Calculated properties

PBEsol+DMFT predicts that Ni6FeHf (P4/mmm) has a largest screened d-shell local moment in the paramagnetic phase of 2.672 μ_B and an instantaneous d-shell moment (maximum over sites) of 2.849 μ_B.

DFT (r2SCAN) predicts that Fe5Th (P6/mmm) has a calculated band gap in the presence of spin-orbit coupling of 0.00 eV.

DFT (r2SCAN) predicts that AlTi3Si5 (Cmcm) has a density of 3.98 g/cm3, a decomposition energy (negative if stable) of 8 meV/atom, an E_coh of 5.10 eV per atom and a total DOS at the Fermi energy of 0.24 per eV per atom.

r2SCAN + spin-orbit coupling predicts that electrons in CuGaSeS (I212121) has a (S²σ/τ)_max at T = 900 K subject to abs(S) ≥ 100 μV/K of 6.8 ×10¹⁰ W/(m K² s).

hybrid DFT (HSE06) predicts that V3Se4 (C2/m) has a conduction-band effective mass of 0.65 m_0.

DFT (r2SCAN) gives CuPd5Mn4 (Pmmm) a ρλ figure of merit along the worst transport axis of 41.3 ×10⁻¹⁶ Ω m².

DFT (r2SCAN) gives Zn3P2S8 (P-3m1) a distance to the convex hull of 83 meV/atom, an E_coh of 3.18 eV per atom and a density of 3.03 g/cm3.

r2SCAN+rVV10 predicts that Ag2IF·H2O (P21) has an electron effective mass along b of 0.22 m_0, an effective electron mass at 10° to the a direction of 0.23 m_0 and an electron mass 10° off the ab-plane normal of 0.47 m_0.

DFT (r2SCAN) gives AlIr2Sr2 (Immm) a K0 of 85 GPa.

r2SCAN+rVV10 gives Im-3m Fe(100) on P-4m2 InGaSb2(001) [zincblende (100)] (remark: this method failed a lab check: work of separation) a work of separation W_sep of 1.99 J m⁻².

r2SCAN + spin-orbit coupling predicts that electrons in potassium yttrium borohydride (Cmcm) has a thermopower S with 1e+18 carriers/cm³ at 900 K of -731 μV K⁻¹, a thermopower S with 1e+19 carriers/cm³ at 900 K of -533 μV K⁻¹, a thermopower S with 1e+20 carriers/cm³ at 900 K of -335 μV K⁻¹ and a thermopower S with 1e+21 carriers/cm³ at 900 K of -141 μV K⁻¹.

r2SCAN+U+rVV10 predicts that KTlCuBr4 (P-1) has a ⟨μ_spin(Cu)⟩ including induced moments of 1 μ_B.